Within DFT-HSE06, FeHf2KO6 (Amm2) (remark: not the ground state) is found to have a net moment of 5.0 μB/formula unit.
Gd4O5 (Immm) was studied in DFT-r2SCAN, where its net moment equals 0.00 μB/formula unit.
Within rVV10, Br6Li2U (P-31c) (remark: not the ground state) is found to have a net moment of 2.00 μB/formula unit.
Ba2Fe3O8 (I222) was studied in DFT-HSE06, where its net moment equals 0.00 μB/formula unit.
Within DFT-r2SCAN, Ag2S4SnTl2 (Ibam) is found to have a net moment of 0.00 μB/formula unit.
Within DFT-r2SCAN, Ca24Mg7SnO32 (Fmmm) is found to have a net moment of 0.00 μB/formula unit.
GeRu2Si7W2 (P4mm) was studied in DFT-r2SCAN, where its net moment equals 0.31 μB/formula unit.
NdP3SeTh (P2/m) was studied in DFT-r2SCAN (remark: 4f moments left out), where its net moment equals 0.00 μB/formula unit.
Rb2Sr2Te7Zn2 (C2/m) was studied in r2SCAN+rVV10, where its net moment equals 0.00 μB/formula unit.
Within r2SCAN+rVV10, BiF3 (R-3) is found to have a net moment of 0.00 μB/formula unit.
H12Ho3LaO12 (P-6) was studied in DFT-r2SCAN (remark: 4f moments left out), where its net moment equals 0.00 μB/formula unit.
Within DFT-HSE06, Cs2F2I4V (I4/mmm) (remark: another spin order may be lower) is found to have a net moment of 1.00 μB/formula unit.
CrCoRu (P21/m) was studied in DFT-r2SCAN, where its net moment equals 0.23 μB/formula unit.
Within DFT-PBEsol, Ba2Cu2Ga (Immm) is found to have a net moment of 0.00 μB/formula unit.
Within DFT-PBE, VWS3Te (P3m1) (remark: another spin order may be lower) is found to have a net moment of 0.72 μB/formula unit.
F5NiRb3 (P4/mbm) was studied in PBE+U (remark: another spin order may be lower), where its net moment equals 2.00 μB/formula unit.
GaGeO3 (C2/c) was studied in DFT-HSE06, where its net moment equals 0.00 μB/formula unit.
As6Co5Ga6MnO18Sr12 (C222) was studied in DFT-r2SCAN, where its net moment equals 0.00 μB/formula unit.
CuMn4Pd3 (P4/mmm) was studied in DFT-HSE06 (remark: not the ground state), where its net moment equals 18.64 μB/formula unit.
Co2Cu2Ti (R-3m) was studied in DFT-r2SCAN (remark: another spin order may be lower), where its net moment equals 2.68 μB/formula unit.
Within r2SCAN+rVV10, cesium tetrathioantimonate (Cs3SbS4) (Cmc21) is found to have a net moment of 0.00 μB/formula unit.
Within DFT-r2SCAN, HSY (P-6m2) is found to have a net moment of 0.00 μB/formula unit.
Within DFT-r2SCAN, AuSn3Tl2 (Cm) is found to have a net moment of 0.00 μB/formula unit.
Within DFT-PBE, BaBiNa (Pnma) is found to have a net moment of 0.00 μB/formula unit.
AlW5 (Cmmm) was studied in DFT-r2SCAN, where its net moment equals 0.00 μB/formula unit.
Cd4MnRh2 (P4/mmm) was studied in BEEF-vdW, where its net moment equals 0.00 μB/formula unit.
Within r2SCAN+rVV10, AgBi5Te8 (C2/m) is found to have a net moment of 0.00 μB/formula unit.
gallium oxide (Ga2O3) (I212121) was studied in r2SCAN+U, where its net moment equals 0.00 μB/formula unit.
AsRbS6 (P21/m) was studied in r2SCAN+rVV10, where its net moment equals 0.00 μB/formula unit.
Within DFT-r2SCAN, O6OsRbRu (Imma) is found to have a net moment of 0.00 μB/formula unit.
HNaO4SiZn (P212121) was studied in r2SCAN+rVV10, where its net moment equals 0.00 μB/formula unit.
InSc3 (Pm-3m) was studied in DFT-r2SCAN, where its net moment equals 1.90 μB/formula unit.